| crystal | space group | theory | result |
|---|---|---|---|
| monoclinic MoLaN3 | C2/c, no. 15 | r²SCAN | unit cell volume (40 atoms) 652.8 Å³; volume per atom 16.32 Å³ |
| tetragonal LiMgP | P4/nmm, no. 129 | LDA | unit cell volume 90.71 Å³; number of atoms in the cell 6 |
| MgZn15Nb8N24 | P1 | r²SCANh | volume of the conventional unit cell 602.9 Å³; number of formula units Z 1 |
| monoclinic Ba4P2IBr | P2/m, no. 10 | LC-ωPBE | unit cell volume 311.3 Å³; number of formula units Z 1 |
| tetragonal TlKCl4 | I4_1/a, no. 88 | r²SCAN | volume of the conventional unit cell (Z = 4) 738.5 Å³ |
| Sr3Pd2Cu4 | C2/m | r²SCAN | conventional cell volume 402.8 Å³; number of formula units Z 2 |
| monoclinic In4Zn2HgSe9 | C2, no. 5 | r²SCAN+rVV10 | conventional cell volume 861.8 Å³; number of atoms in the cell 32 |
| tetragonal Ti3GeO8 | P-4m2, no. 115 | r²SCAN+D3(BJ)-ATM | cell volume V (12 atoms) 133.8 Å³ |
| monoclinic CrPbO4 | P2_1/c, no. 14 | r²SCAN | unit cell volume 352.6 Å³; number of formula units Z 4 |
| SnCdP2 chalcopyrite | - | revPBE | unit cell volume 428.5 Å³; number of atoms in the cell 16 |
| monoclinic Bi3La6PS2 | C2/m, no. 12 | HSE12 | volume of the unit cell (Z = 2) 742.9 Å³ |
| orthorhombic V3Rh2AlO12 | Cmcm, no. 63 | LDA | unit cell volume (Z = 4) 807.1 Å³ |